Computed values

Task: estimate the PBEsol+DMFT result for trigonal WMo₂S₂Te₄ [P3m1] (+2% uniaxial strain along [11-20], other dimensions held).
Answer: Sommerfeld constant 1.539 mJ/(mol K²)

Q: What does r2SCAN give for La2ScMg5 [I4/mmm]?
A: The formation energy relative to the convex hull is 69 meV atom⁻¹, the atomisation energy per atom is 2.62 eV per atom, the N(EF) is 0.85 per eV per atom, the γ_band is 16.00 mJ/(mol K²) and the ρ is 3.44 g/cm³.

Q: What does r2SCAN give for rhombohedral Sc₄NiZn₂Ga [R-3m]?
A: The formation energy relative to the convex hull is 20 meV atom⁻¹, the atomisation energy per atom is 3.81 eV per atom, the N(EF) is 0.58 per eV per atom, the γ_band is 10.96 mJ/(mol K²) and the ρ is 5.14 g/cm³.

Task: estimate the PBEsol+DMFT result for a (100) thin film of V₃Ga₂ (about 10 Å thick).
Answer: Sommerfeld constant 15.830 mJ/(mol K²)

Task: estimate the PET-OMAD-S (machine-learned potential) result for tetragonal magnesium sulfate (MgSO4) [I4₁/amd].
Answer: entropy at 298.15 K 95.10 J/(mol K)
Experiment gives MgSO4 (orthorhombic) a standard entropy of 91.6 J/(mol K) (298 K).

Q: What does r2SCAN give for trigonal Hf₂NiAu₃Al₂ [P3m1]?
A: The formation energy relative to the convex hull is 60 meV atom⁻¹, the atomisation energy per atom is 4.92 eV per atom, the N(EF) is 0.40 per eV per atom, the γ_band is 7.60 mJ/(mol K²), the ρ is 12.8 g/cm³ and the energy of formation including the spin-orbit interaction is -0.603 eV per atom.

Task: estimate the r2SCAN+U result for tetragonal Mg₆NiMnO₈ [P4/mmm].
Answer: CV at 50 K 13 J/(mol K), CV at 100 K 83 J/(mol K), CV at 200 K 230 J/(mol K), CV at 298 K 306 J/(mol K), CV at 600 K 371 J/(mol K) and CV at 1000 K 389 J/(mol K)

Task: estimate the r2SCAN result for orthorhombic TiGaSi [Cmcm].
Answer: formation energy relative to the convex hull 26 meV atom⁻¹, atomisation energy per atom 4.57 eV per atom, N(EF) 0.50 per eV per atom, γ_band 3.54 mJ/(mol K²) and ρ 5.40 g/cm³

Task: estimate the PBEsol+DMFT result for hexagonal Zr₆NiGa₂ [P-62m].
Answer: Sommerfeld constant 24.615 mJ/(mol K²)

Q: What does r2SCAN give for orthorhombic Nb₂WMo [Pmmm]?
A: The softest optical mode frequency at q = 0 (negative if unstable) is 160.3 cm^-1, the orientation-averaged linear thermal expansion coefficient αL(300 K) is 5.735 ppm/K, the Gruneisen gamma at 300 K is 1.713, the isobaric heat capacity at 300 K is 95.88 J/(mol K) and the entropy at 298.15 K is 122.80 J/(mol K).

Q: What does r2SCAN give for orthorhombic GaInAsSb [Pmm2]?
A: The softest optical mode frequency at q = 0 (negative if unstable) is 55.91 cm^-1, the orientation-averaged linear thermal expansion coefficient αL(300 K) is 6.399 ppm/K, the Gruneisen gamma at 300 K is 0.760, the isobaric heat capacity at 300 K is 95.60 J/(mol K) and the entropy at 298.15 K is 153.72 J/(mol K).

Q: What does r2SCAN give for Mo2Fe3Co [P63/mmc]?
A: The formation energy relative to the convex hull is 198 meV atom⁻¹, the atomisation energy per atom is 4.89 eV per atom, the N(EF) is 0.91 per eV per atom, the γ_band is 12.84 mJ/(mol K²) and the ρ is 9.02 g/cm³.

Task: estimate the r2SCAN result for V5CrFe2 [I4/mmm].
Answer: formation energy relative to the convex hull 0.0 meV atom⁻¹, atomisation energy per atom 4.60 eV per atom, N(EF) 0.51 per eV per atom, γ_band 9.52 mJ/(mol K²) and ρ 6.83 g/cm³

Q: What does PBEsol+DMFT give for orthorhombic ReNi₅ [Cmmm]?
A: The Sommerfeld constant is 15.702 mJ/(mol K²).

Task: estimate the r2SCAN result for cubic Zr₃Ni₂₀B₆ [Fm-3m].
Answer: formation energy relative to the convex hull 0.0 meV atom⁻¹, atomisation energy per atom 5.50 eV per atom, N(EF) 0.65 per eV per atom, γ_band 44.7 mJ/(mol K²) and ρ 8.44 g/cm³

Task: estimate the r2SCAN result for GaAlPAs [R3m].
Answer: softest optical mode frequency at q = 0 (negative if unstable) 77.74 cm^-1, orientation-averaged linear thermal expansion coefficient αL(300 K) 5.005 ppm/K, CTE perpendicular to c at 300 K 5.151 ppm/K, linear expansion coefficient α∥c at 300 K 4.713 ppm/K, Gruneisen gamma at 300 K 0.726 and isobaric heat capacity at 300 K 87.60 J/(mol K)

Q: What does r2SCAN give for tetragonal FeCoAl₂ [P4/mmm]?
A: The formation energy relative to the convex hull is 15 meV atom⁻¹, the atomisation energy per atom is 4.52 eV per atom, the N(EF) is 0.26 per eV per atom, the γ_band is 2.48 mJ/(mol K²) and the ρ is 5.86 g/cm³.

Task: estimate the r2SCAN result for SrMgPdCu [R3m].
Answer: formation energy relative to the convex hull 51 meV atom⁻¹, atomisation energy per atom 3.23 eV per atom, N(EF) 0.39 per eV per atom, γ_band 3.68 mJ/(mol K²) and ρ 5.04 g/cm³

Q: What does r2SCAN give for orthorhombic FeCo₃ [Immm]?
A: The formation energy relative to the convex hull is 9 meV atom⁻¹, the atomisation energy per atom is 4.81 eV per atom, the N(EF) is 0.71 per eV per atom, the γ_band is 6.72 mJ/(mol K²) and the ρ is 8.64 g/cm³.

Q: What does r2SCAN give for orthorhombic Cu₈ZnIn₂ [Immm]?
A: The formation energy relative to the convex hull is 38 meV atom⁻¹, the atomisation energy per atom is 3.41 eV per atom, the N(EF) is 0.28 per eV per atom, the γ_band is 7.4 mJ/(mol K²) and the ρ is 8.79 g/cm³.

Q: What does PBEsol+DMFT give for rhombohedral Sc₄Co₂NiZn [R-3m] (+1.5% uniaxial strain along [1-100])?
A: The Sommerfeld constant is 20.368 mJ/(mol K²).

Q: What does r2SCAN+rVV10 give for fluorite-type barium chloride (BaCl2)?
A: The CV at 50 K is 30.6 J/(mol K), the CV at 100 K is 56.4 J/(mol K), the CV at 200 K is 69.3 J/(mol K), the CV at 298 K is 72.3 J/(mol K), the CV at 600 K is 74.1 J/(mol K) and the CV at 1000 K is 74.7 J/(mol K).
Measurements on BaCl2 (Pnma) find a heat capacity of 75.14 J/(mol K).

Task: estimate the r2SCAN result for AgIn in which Pt and Sb respectively replace 4 of 10 Ag and 4 of 10 In atoms (remark: it fails the test of stability).
Answer: reaction volume change ΔV/V0 (elements → compound) -5.37 %, formation energy relative to the pure elements -0.206 eV/atom and energy relative to competing phases 0.17 eV/atom

Task: estimate the r2SCAN result for tetragonal Ti₄Nb₃Sn [P4/mmm].
Answer: formation energy relative to the convex hull 49 meV atom⁻¹, atomisation energy per atom 5.29 eV per atom, N(EF) 0.78 per eV per atom, γ_band 14.72 mJ/(mol K²), ρ 6.84 g/cm³ and energy of formation including the spin-orbit interaction -0.130 eV per atom

Task: estimate the r2SCAN+rVV10 result for monoclinic TiTaSe₄ [C2/m].
Answer: formation energy relative to the convex hull 3 meV atom⁻¹, atomisation energy per atom 5.13 eV per atom, N(EF) 0.38 per eV per atom, γ_band 5.40 mJ/(mol K²), ρ 6.81 g/cm³ and energy of formation including the spin-orbit interaction -1.117 eV per atom

Task: estimate the PBEsol result for tetragonal BaCaSe₂ [P4/mmm].
Answer: orientation-averaged linear thermal expansion coefficient αL(300 K) 17.71 ppm/K, Gruneisen gamma at 300 K 1.817, isobaric heat capacity at 300 K 100.00 J/(mol K) and entropy at 298.15 K 172.04 J/(mol K)

Task: estimate the r2SCAN result for α-sodium aluminum hexahydride (Na3AlH6).
Answer: CV at 50 K 28 J/(mol K), CV at 100 K 67 J/(mol K), CV at 200 K 106 J/(mol K), CV at 298 K 134 J/(mol K), CV at 600 K 194 J/(mol K) and CV at 1000 K 225 J/(mol K)

Q: What does PBEsol+DMFT give for alpha-iron disilicide (101) (FeSi2) (4.8 Å film)?
A: The Sommerfeld constant is 5.037 mJ/(mol K²).

Q: What does r2SCAN give for trigonal BaGa₂H₂ [P-3m1]?
A: The S_vib at 50 K is 16.5 J/(mol K), the S_vib at 100 K is 48.0 J/(mol K), the S_vib at 200 K is 93.5 J/(mol K), the S_vib at 298 K is 125.0 J/(mol K), the S_vib at 600 K is 192.0 J/(mol K) and the S_vib at 1000 K is 249.0 J/(mol K).

Q: What does r2SCAN give for MoCo2Rh [Ama2]?
A: The formation energy relative to the convex hull is 99 meV atom⁻¹, the atomisation energy per atom is 5.13 eV per atom, the N(EF) is 0.61 per eV per atom, the γ_band is 5.80 mJ/(mol K²) and the ρ is 10.48 g/cm³.

Task: estimate the r2SCAN result for tetragonal ZrIn₂Al [P4/mmm].
Answer: formation energy relative to the convex hull 112 meV atom⁻¹, atomisation energy per atom 3.81 eV per atom, N(EF) 0.47 per eV per atom, γ_band 4.44 mJ/(mol K²) and ρ 7.02 g/cm³

Task: estimate the r2SCAN result for orthorhombic La₂Rh [Cmcm].
Answer: formation energy relative to the convex hull 35 meV atom⁻¹, atomisation energy per atom 5.01 eV per atom, N(EF) 0.91 per eV per atom, γ_band 6.48 mJ/(mol K²) and ρ 7.21 g/cm³